We ran r²SCAN on rhombohedral Y3AlO6 (R-3) and found that its conduction-band Fröhlich electron–phonon coupling constant is 3.38, its stabilisation energy of the electron polaron is 280 meV, its electron polaron effective mass is 3.8 mₑ, its hole polaron coupling constant (Froehlich alpha) is 3.96 and its binding energy of the hole polaron is 331 meV.
We ran r²SCAN on orthorhombic BiMg2VO6 (Pnma) and found that its conduction-band Fröhlich electron–phonon coupling constant is 5.44 and its average LO phonon energy is 51 meV.
When Ba2Ca2Bi2S (I4/mmm) is calculated with r2SCAN+rVV10 and r2SCAN, the conduction-band Fröhlich electron–phonon coupling constant is 0.952, the stabilisation energy of the electron polaron is 16 meV, the electron polaron effective mass is 0.27 mₑ and the average LO phonon energy is 16 meV.
When tetragonal MgCdTe2 (I-42d) is calculated with r2SCAN+rVV10 and r2SCAN, the conduction-band Fröhlich electron–phonon coupling constant is 0.481, the stabilisation energy of the electron polaron is 12 meV, the electron polaron effective mass is 0.17 mₑ, the hole polaron coupling constant (Froehlich alpha) is 1.06, the binding energy of the hole polaron is 27 meV and the effective mass of the hole polaron is 0.94 mₑ.
We ran r²SCAN on monoclinic Al10Si2O19 (Pm) and found that its conduction-band Fröhlich electron–phonon coupling constant is 2.21, its stabilisation energy of the electron polaron is 208 meV, its hole polaron coupling constant (Froehlich alpha) is 17.6 and its average LO phonon energy is 92 meV.
We ran r2SCAN+rVV10 and r2SCAN on rhombohedral TiP2S6 (R3) and found that its conduction-band Fröhlich electron–phonon coupling constant is 1.38, its stabilisation energy of the electron polaron is 62 meV, its hole polaron coupling constant (Froehlich alpha) is 1.07, its binding energy of the hole polaron is 47 meV and its average LO phonon energy is 44 meV.
When alpha-BeBr2 is calculated with r2SCAN+rVV10 and r2SCAN, the conduction-band Fröhlich electron–phonon coupling constant is 0.843, the stabilisation energy of the electron polaron is 56 meV, the electron polaron effective mass is 0.63 mₑ, the hole polaron coupling constant (Froehlich alpha) is 2.07, the binding energy of the hole polaron is 141 meV and the average LO phonon energy is 66 meV.
When Sr3In(BO3)3 (R-3) is calculated with r²SCAN, the conduction-band Fröhlich electron–phonon coupling constant is 2.95, the stabilisation energy of the electron polaron is 164 meV, the electron polaron effective mass is 1.1 mₑ, the hole polaron coupling constant (Froehlich alpha) is 15.5 and the average LO phonon energy is 53 meV.
When monoclinic Sr2ZrSnO6 (P21/c) is calculated with r²SCAN, the conduction-band Fröhlich electron–phonon coupling constant is 2.27, the stabilisation energy of the electron polaron is 156 meV, the electron polaron effective mass is 0.92 mₑ and the average LO phonon energy is 67 meV.
We ran r²SCAN on β-NaBH4 (P42/nmc) and found that its conduction-band Fröhlich electron–phonon coupling constant is 3.63, its stabilisation energy of the electron polaron is 151 meV, its electron polaron effective mass is 1.3 mₑ, its hole polaron coupling constant (Froehlich alpha) is 6.80 and its average LO phonon energy is 39 meV.
We ran r²SCAN on Ba3Bi2(PO4)4 (C2/c) and found that its conduction-band Fröhlich electron–phonon coupling constant is 12.1 and its average LO phonon energy is 41 meV.
When hexagonal La3(TeO6)(BO3) (P63) is calculated with r²SCAN, the conduction-band Fröhlich electron–phonon coupling constant is 3.31, the stabilisation energy of the electron polaron is 207 meV, the electron polaron effective mass is 2.6 mₑ and the average LO phonon energy is 60 meV.
When monoclinic Cu2B2Se3S (C2) is calculated with r²SCAN, the conduction-band Fröhlich electron–phonon coupling constant is 0.154, the stabilisation energy of the electron polaron is 8.0 meV, the electron polaron effective mass is 0.45 mₑ, the hole polaron coupling constant (Froehlich alpha) is 0.167, the binding energy of the hole polaron is 8.6 meV and the effective mass of the hole polaron is 0.42 mₑ.
When Ta2Ir2GaSb (I-42d) is calculated with r²SCAN, the conduction-band Fröhlich electron–phonon coupling constant is 0.248, the stabilisation energy of the electron polaron is 6.9 meV, the electron polaron effective mass is 0.34 mₑ, the hole polaron coupling constant (Froehlich alpha) is 0.322, the binding energy of the hole polaron is 9.0 meV and the effective mass of the hole polaron is 0.58 mₑ.
We ran r²SCAN on monoclinic Cu2C5NH4SBr (Pc) and found that its conduction-band Fröhlich electron–phonon coupling constant is 2.00, its stabilisation energy of the electron polaron is 36 meV, its electron polaron effective mass is 3.4 mₑ, its hole polaron coupling constant (Froehlich alpha) is 1.47 and its binding energy of the hole polaron is 28 meV.
When SiS2 (P21/c) is calculated with r2SCAN+rVV10 and r2SCAN, the conduction-band Fröhlich electron–phonon coupling constant is 0.615, the stabilisation energy of the electron polaron is 37 meV, the electron polaron effective mass is 0.64 mₑ, the hole polaron coupling constant (Froehlich alpha) is 1.15, the binding energy of the hole polaron is 70 meV and the effective mass of the hole polaron is 2.5 mₑ.
We ran r2SCAN+rVV10 and r2SCAN on monoclinic MgCdTeSe (Cc) and found that its conduction-band Fröhlich electron–phonon coupling constant is 0.542, its stabilisation energy of the electron polaron is 15 meV, its electron polaron effective mass is 0.18 mₑ, its hole polaron coupling constant (Froehlich alpha) is 1.07, its binding energy of the hole polaron is 30 meV and its average LO phonon energy is 27 meV.
We ran r2SCAN+rVV10 and r2SCAN on monoclinic (H3O)2ZrF6 (C2/c) and found that its conduction-band Fröhlich electron–phonon coupling constant is 35.8 and its average LO phonon energy is 80 meV.
We ran r²SCAN on orthorhombic BaSn2O3 (Cmcm) and found that its conduction-band Fröhlich electron–phonon coupling constant is 1.22, its stabilisation energy of the electron polaron is 47 meV, its electron polaron effective mass is 0.32 mₑ, its hole polaron coupling constant (Froehlich alpha) is 1.35, its binding energy of the hole polaron is 51 meV and its effective mass of the hole polaron is 0.45 mₑ.
We ran r²SCAN on tetragonal Sr2SnO4 (P42/ncm) and found that its conduction-band Fröhlich electron–phonon coupling constant is 2.03, its stabilisation energy of the electron polaron is 120 meV, its electron polaron effective mass is 0.59 mₑ, its hole polaron coupling constant (Froehlich alpha) is 5.05, its binding energy of the hole polaron is 313 meV and its average LO phonon energy is 57 meV.
We ran r²SCAN on orthorhombic Ca2GeO4 (Fddd) and found that its conduction-band Fröhlich electron–phonon coupling constant is 2.02, its stabilisation energy of the electron polaron is 133 meV, its electron polaron effective mass is 0.64 mₑ, its hole polaron coupling constant (Froehlich alpha) is 4.16, its binding energy of the hole polaron is 283 meV and its effective mass of the hole polaron is 5.0 mₑ.
When rhombohedral K2Mg(CO3)2 (R-3m) is calculated with r²SCAN, the conduction-band Fröhlich electron–phonon coupling constant is 4.28, the stabilisation energy of the electron polaron is 262 meV, the electron polaron effective mass is 3.2 mₑ, the hole polaron coupling constant (Froehlich alpha) is 6.29 and the average LO phonon energy is 58 meV.
We ran r²SCAN on tetragonal Ta4Ir5Sb5 (I-4) and found that its conduction-band Fröhlich electron–phonon coupling constant is 0.302, its stabilisation energy of the electron polaron is 8.3 meV, its electron polaron effective mass is 0.63 mₑ, its hole polaron coupling constant (Froehlich alpha) is 0.352, its binding energy of the hole polaron is 9.7 meV and its effective mass of the hole polaron is 0.80 mₑ.
We ran r²SCAN on Zn2TiO4 (P4322) and found that its conduction-band Fröhlich electron–phonon coupling constant is 3.07, its stabilisation energy of the electron polaron is 237 meV, its electron polaron effective mass is 3.7 mₑ, its hole polaron coupling constant (Froehlich alpha) is 3.52, its binding energy of the hole polaron is 273 meV and its effective mass of the hole polaron is 6.6 mₑ.
We ran r²SCAN on LaYZn2As2O2 (P4mm) and found that its conduction-band Fröhlich electron–phonon coupling constant is 0.827, its stabilisation energy of the electron polaron is 29 meV, its electron polaron effective mass is 0.30 mₑ, its hole polaron coupling constant (Froehlich alpha) is 1.20, its binding energy of the hole polaron is 43 meV and its effective mass of the hole polaron is 0.54 mₑ.
We ran r2SCAN+rVV10 and r2SCAN on Sr6P3N (R-3) and found that its conduction-band Fröhlich electron–phonon coupling constant is 0.873, its stabilisation energy of the electron polaron is 31 meV, its electron polaron effective mass is 0.30 mₑ, its hole polaron coupling constant (Froehlich alpha) is 2.99, its binding energy of the hole polaron is 109 meV and its effective mass of the hole polaron is 5.6 mₑ.
We ran r²SCAN on tetragonal Be2SeS (P-4m2) and found that its conduction-band Fröhlich electron–phonon coupling constant is 0.419, its stabilisation energy of the electron polaron is 32 meV, its electron polaron effective mass is 0.37 mₑ, its hole polaron coupling constant (Froehlich alpha) is 0.575, its binding energy of the hole polaron is 45 meV and its effective mass of the hole polaron is 0.62 mₑ.
When monoclinic Y2MgPtO6 (P21/c) is calculated with r²SCAN, the conduction-band Fröhlich electron–phonon coupling constant is 3.82, the stabilisation energy of the electron polaron is 238 meV, the electron polaron effective mass is 6.9 mₑ and the average LO phonon energy is 59 meV.
When orthorhombic Ag3AsS4 (Pmn21) is calculated with r²SCAN, the conduction-band Fröhlich electron–phonon coupling constant is 0.364, the stabilisation energy of the electron polaron is 8.8 meV, the electron polaron effective mass is 0.19 mₑ, the hole polaron coupling constant (Froehlich alpha) is 0.844, the binding energy of the hole polaron is 20 meV and the effective mass of the hole polaron is 0.99 mₑ.
We ran r²SCAN on SrCaSn (Pnma) and found that its conduction-band Fröhlich electron–phonon coupling constant is 0.526, its stabilisation energy of the electron polaron is 9.1 meV, its electron polaron effective mass is 0.28 mₑ, its hole polaron coupling constant (Froehlich alpha) is 0.735, its binding energy of the hole polaron is 13 meV and its average LO phonon energy is 17 meV.
We ran r²SCAN on DySCl (P21/c) and found that its conduction-band Fröhlich electron–phonon coupling constant is 2.78, its stabilisation energy of the electron polaron is 99 meV, its electron polaron effective mass is 2.3 mₑ, its hole polaron coupling constant (Froehlich alpha) is 3.13, its binding energy of the hole polaron is 111 meV and its effective mass of the hole polaron is 3.7 mₑ.
We ran r2SCAN+rVV10 and r2SCAN on monoclinic AgZnInSe3 (Cm) and found that its conduction-band Fröhlich electron–phonon coupling constant is 0.229, its stabilisation energy of the electron polaron is 6.0 meV, its electron polaron effective mass is 0.082 mₑ, its hole polaron coupling constant (Froehlich alpha) is 0.915, its binding energy of the hole polaron is 24 meV and its average LO phonon energy is 26 meV.